Formula  Space group  System  Method  Remark  Result
KYTe2  R-3m, #166  -  r2SCAN and r2SCAN+rVV10  -  electronic permittivity 5.90; ionic permittivity 5.46; refractive index 2.43; birefringence 0.379; reflectance below the gap 0.174; electronic polarisability 20.7 Å³ per formula unit
LaPtGa2Ge  I4mm, #107  -  r2SCAN  -  field gradient Vzz (La) 4.56 ×10²¹ V/m²; field gradient's asymmetry (La) 0.00; quadrupole coupling size (La) 22.7 MHz; highest NQR line (La) 4.87 MHz; field gradient Vzz (Ga) 11.2 ×10²¹ V/m²; field gradient's asymmetry (Ga) 0.33
MgScZn  P-62m, #189  -  PET-OMat-S (machine-learned potential)  without LO-TO splitting  highest zone-center phonon 273 cm⁻¹
C14H8N2O4  Pc, #7  -  r2SCAN+rVV10  -  gap slope with pressure -215 meV/GPa; calculated gap slope with log volume 2.73 eV; calculated least direct gap slope with log volume 2.35 eV; hydrostatic bulk modulus 12.7 GPa
K2TiFeO6  P4mm, #99  Pb atom occupying a Ti lattice site, substituted fraction x = 1/4  HSE06  -  density of states within about 0.4 eV of the Fermi level 0.072 states/eV per atom; spin polarisation near the Fermi level 14.76 %; net spin moment of the cell 9.13 μB; largest spin moment on one atom 2.432 μB
PbLa3O6  R-3, #148  -  r2SCAN shifted to the HSE06 gap  -  onset of direct absorption at 1 per μm 3.10 eV; calculated onset above band gap 0.18 eV; onset of direct absorption at 10 per μm 4.16 eV; direct absorption at 589 nm 0.00 per μm; efficiency of an ideal solar cell 0.5 μm thick by direct absorption 1.6 %
ScTiW2  Fm-3m, #225  (100) facet  r2SCAN  perhaps lowered by a distortion  surface energy 1.5 J/m²
Cu2Ga2Al  P-3m1, #164  -  HSE06  doubtful: it includes the strain energy of another functional's geometry  formation energy -0.1 eV per atom